Simulation summary

## Y6RuO12 (space group R-3)
optPBE-vdW results
mean density of states in a window of roughly ±0.4 eV centred on EF: 0.265 states/eV per atom
spin polarisation near the Fermi level: 74.23 %
largest single-site spin moment (m_max): 1.344 μB

## monoclinic ZrTi4Ru (space group C2/m)
r2SCAN meta-GGA results
electronic DOS at the Fermi energy: 0.89 per eV per atom

## tetragonal Ba4PdAs2 (space group I-42d)
r2SCAN+rVV10 results
magnetic moment: 0.00 Bohr magnetons per atom

## monoclinic In2Se3 (space group Cc)
r2SCAN+rVV10 and r2SCAN results
remark: signs depend on the cell's orientation
piezoelectric strain coefficient d11: -5.9 pC/N
piezoelectric strain coefficient d12: 5.7 pC/N
piezoelectric strain coefficient d13: 0.4 pC/N
piezoelectric strain coefficient d15: -6.1 pC/N
piezoelectric strain coefficient d24: 4.4 pC/N
piezoelectric strain coefficient d26: 11.9 pC/N

## cubic Cs6MgCl8 (space group Fm-3m)
r2SCAN+rVV10 shifted to the HSE06 gap results
photon energy hν at the 10 per micron onset of direct absorption: 7.23 eV
589 nm absorption coefficient due to k-conserving transitions: 0.00 per μm
theoretical maximum power conversion efficiency of a 0.5 μm thick solar cell from direct absorption: 0.0 %

## monoclinic Cu2SnO4 (space group C2/m)
r2SCAN meta-GGA results
magnetic moment: 0.29 Bohr magnetons per atom

## Y2Te2S (space group Ibam), at 300 K
r2SCAN+rVV10 results
lattice thermal conductivity κL: 1.8 W m⁻¹ K⁻¹
isotopically pure lattice thermal conductivity: 1.8 W m⁻¹ K⁻¹
lattice thermal conductivity at a grain size of 100 nm: 1.5 W m⁻¹ K⁻¹
phonon thermal diffusivity: 1.4 mm²/s
ρc_v: 1.35 MJ/(m³ K)
anharmonic phonon linewidth as a percentage of phonon frequency (weighted by heat capacity): 3.0

## trigonal MgZn7S4Se4 (space group P3m1), neutral Li in an interstitial position, 48-atom supercell
r2SCAN meta-GGA results
max. displacement of host atoms: 0.207 Å

## fcc Pd(111) on top of tetragonal MgF2(101)
r2SCAN+rVV10 results
remark: this method failed a lab check: work of separation
work of separation: 0.63 J m⁻²

## orthorhombic Rb2PtAs2 (space group Cmcm), holes
HSE06 with spin–orbit coupling results
S at carrier concentration 1e+18 cm⁻³ and T = 900 K: 501 μV/K
S at carrier concentration 1e+19 cm⁻³ and T = 900 K: 500 μV/K
S at carrier concentration 1e+20 cm⁻³ and T = 900 K: 302 μV/K
S at carrier concentration 1e+21 cm⁻³ and T = 900 K: 91 μV/K

## MoO3 (space group R3)
r2SCAN+rVV10 results
D_calc: 3.49 g/cm³
decomposition energy (negative if stable): 52 meV per atom
cohesive energy Ec: 5.68 eV per atom
measured: MoO3 (Pnma): density 4.69 g/cm³ (298 K); MoO3 (orthorhombic, Pnma): cohesive energy 2136 kJ/mol (atomization energy at 0 K)

## tetragonal MgGa2SiAs4 (space group I-42m), T = 600 K
r2SCAN meta-GGA results
κ_lat (a axis): 9.6 W m⁻¹ K⁻¹
κ_lat (b axis): 9.6 W m⁻¹ K⁻¹
κph ∥ c: 9.3 W m⁻¹ K⁻¹